Simulation summary

| Compound | Symmetry | Method | Remark | Result |
|---|---|---|---|---|
| triclinic Sn2FeY | No. 2 | r2SCAN | - | total spin moment 0.00 μB/formula unit |
| perovskite NiKF3 | - | PBEsol+U | - | total spin moment 0.00 μB/formula unit |
| orthorhombic Fe2LaCaO6 | No. 31 | r2SCAN | - | total spin moment 3.88 μB per formula unit |
| AgAuSnTe3 | Cc | HSE06 | - | magnetic moment per formula unit 0.00 μB |
| orthorhombic Ir3PdCs12F28 | No. 71 | r2SCAN | the magnetic order is undecided | net moment per formula unit 3.00 μB |
| rhombohedral Ga3ZnAs3Te | No. 160 | r²SCAN+rVV10 | - | total spin moment 0.00 μB/formula unit |
| tetragonal MnNaCs2Br6 | No. 139 | r²SCAN+U | - | magnetic moment 4.0 μB/formula unit |
| cubic V2CuSe4 | No. 227 | WC | - | total spin moment per formula unit 3.03 μB |
| Li2CuP | Cmcm | HSE06 | - | total spin moment per formula unit 0.00 μB |
| Ga8Sb7P | F-43m | HSE06 | - | magnetic moment 0.00 μB/formula unit |
| orthorhombic GaFe3 | No. 63 | PBEsol | another spin order may be lower | net moment 6.38 μB per formula unit |
| orthorhombic Al2BaO4 | No. 19 | r2SCAN | - | net moment 0.00 μB per formula unit |
| hexagonal Nb3B2S2 | No. 187 | r2SCAN | - | total spin moment 0.00 μB per formula unit |
| trigonal SnPt2S6 | No. 162 | r²SCAN+rVV10 | - | magnetic moment per formula unit 0.00 μB |
| NO3Cl | P21/m | r²SCAN+D4 | - | total spin moment per formula unit 0.00 μB |
| RaPb2TeSe2 | P-3m1 | r2SCAN | - | total spin moment per formula unit 0.00 μB |
| Cs6Gd4O9 | P-3m1 | r2SCAN | - | magnetic moment per formula unit 0.00 μB |
| tetragonal SnTlMn | No. 107 | r2SCAN | doubtful: it relaxed to a cell whose proportions differ from the given one's by over 8%; another spin order may be lower | net moment per formula unit 4.19 μB |
| triclinic InSbO4·H2O | No. 2 | r2SCAN | - | total spin moment per formula unit 0.00 μB |
| orthorhombic NiLuCaGe3 | No. 65 | r2SCAN | - | magnetic moment per formula unit 0.00 μB |
| orthorhombic TiBaSe2S | No. 36 | r²SCAN+rVV10 | - | magnetic moment 0.00 μB per formula unit |
| Fe5Ti3O12 | P1 | r²SCAN+U | - | total spin moment 0.00 μB/formula unit |
| tetragonal Ga15BiTe8Se32 | No. 82 | r2SCAN | - | net magnetic moment 0.00 μB per formula unit |
| rhombohedral Sn16RbSi3Sb3 | No. 160 | r2SCAN | - | net magnetic moment 0.00 μB per formula unit |